Simulation summary

formula	space group	case	theory	remark	result
IrSiS	P21/c, #14	missing Si atom (VSi)	r2SCAN with HSE06 band edges	further charges may be stable	unpaired-electron count n_unp at a net charge of +1 1; unpaired-electron count n_unp at a net charge of -1 1
C11H8Cl2N2OZn	C2/c	-	r2SCAN+rVV10	-	average N Bader charge -1.35 e; average H Bader charge 0.11 e; average Zn Bader charge 1.19 e; average C Bader charge 0.29 e; average O Bader charge -1.16 e; average Cl Bader charge -0.69 e
amorphous ZrO2	-	Tl on Zr's site, mean over sites, Fermi level at the valence band's top, against hcp Tl and ω-Zr	DFT (r2SCAN)	the same calculation in HSE06 failed its lab check; a learned potential made the glass	formation energy E^f[X^q] at q = 0 10.35 eV; formation energy E^f[X^q] at q = -1 10.81 eV; formation energy E^f[X^q] at q = -2 13.63 eV; formation energy E^f[X^q] at q = -3 15.61 eV
GaBiSr2O6	I4/m, #87	-	hybrid DFT (HSE06)	-	theoretical Eg^dir 1.82 eV; theoretical band gap with SOC 1.79 eV; theoretical direct band gap with SOC 1.85 eV
Rb3NaTe2O6	P-3m1, #164	-	DFT (r2SCAN)	-	theoretical energy band gap 3.7 eV
CuMoO4	Cmmm, #65	-	PBEsol+DMFT	-	largest long-lived d-shell local moment in the paramagnetic state 0.822 μB; largest instantaneous d-electron local moment 1.524 μB
tetragonal rutile stannic oxide	-	defect pair of substitutional Ga on the Sn site and substitutional In on the Sn site (GaSn–InSn)	hybrid DFT (HSE06)	-	E(1-/2-) - E_VBM 1.36 eV; E_CBM - E(1-/2-) 1.48 eV
V3Rh2Pd3	Immm	-	DFT (r2SCAN)	-	mean V Bader volume 10.4 Å3; mean Rh Bader volume 15.5 Å3; mean Pd Bader volume 17.1 Å3
Cr3GaTe6	P3m1, #156	-	r2SCAN+rVV10	-	d(log moment)/d(log volume) 0.58; bulk modulus under hydrostatic loading 46.0 GPa
GaO	P41212	Cl on O's site	r2SCAN with HSE06 band edges	-	zero-phonon energy for hole capture at a centre of charge -1 2.69 eV; dFC (hole capture, initial charge state -1) 0.97 eV; ⟨ħω⟩ (h⁺ capture, initial q = -1) 37 meV; lower-bound estimate of the Huang–Rhys parameter S for hole trapping in charge state -1 26.4; ΔEb (classical, nonradiative hole capture, q = -1) 0.76 eV; emission peak energy for radiative hole capture in charge state -1 1.72 eV
Ca2Rh3Pt2B4	Fmmm	-	r2SCAN+rVV10	-	volume per atom 14 A^3/atom
ZnAg4Mg3	I4/mmm, #139	-	DFT (r2SCAN)	-	maximum ρλ over the transport axes 10.3 ×10⁻¹⁶ Ω m²
CaMo6Te6	P-6	-	r2SCAN+rVV10	-	volume per atom 25 A^3/atom
CuSbF7	Imma, #74	-	r2SCAN and HSE06	-	high-frequency dielectric constant 1.97; lattice contribution to the permittivity ε_latt 2.26; n 1.40; birefringence δ 0.045; electronic zero-frequency reflectivity R(0) 0.028; electronic polarizability 8.23 Å³ per formula unit
CsNaRu2O8	C2/m	-	DFT (r2SCAN)	-	electron effective mass m* 10.00 m_e
Fe5Al4Si	P4/mmm	-	DFT (r2SCAN)	-	crystallographic density Dx 5.77 g/cm³; energy above the convex hull of competing phases 36 meV atom⁻¹; atomisation energy per atom 4.46 eV atom⁻¹; DOS(EF) 0.63 per eV per atom
Ga7P4Sb3	R3m	+1.5% biaxial strain in the (11-20) plane, other dimensions held	DFT (PBEsol)	-	theoretical energy band gap 0.0 eV
GaNb	Cmcm, #63	biaxially strained by -0.5% in the (010) plane	DFT (r2SCAN)	-	lowest zone-centre optic mode frequency (negative when imaginary) 95.77 cm-1
rocksalt gallium(III) arsenide	-	-	DFT (r2SCAN)	-	average DOS within approximately ±0.2 eV of the Fermi level 0.524 states/eV per atom; mean Fermi speed 9.239 10⁵ m/s
C12H16N2O4	P-1, #2	-	r2SCAN+rVV10	-	average C Bader charge 0.27 e; average H Bader charge 0.07 e; average O Bader charge -0.86 e; average N Bader charge -0.50 e
Ga2Rh3Ca	P6/mmm, #191	-	DFT (r2SCAN)	-	total magnetic moment per atom 0.0 Bohr magnetons per atom
RbGeI3	Pm-3m	-	G0W0 from r2SCAN (with r2SCAN's spin-orbit coupling added)	-	minimum vertical band gap from one-shot GW with spin-orbit coupling 0.65 eV; smallest vertical gap minus band gap by single-shot GW including spin-orbit effects 0.00 eV
In9Cu2Ca3	Immm, #71	-	DFT (r2SCAN)	-	maximum ρλ over the transport axes 27.5 ×10⁻¹⁶ Ω m²
CsHHfF6	P1, #1	-	hybrid DFT (HSE06)	-	θD from elastic constants 114.0 K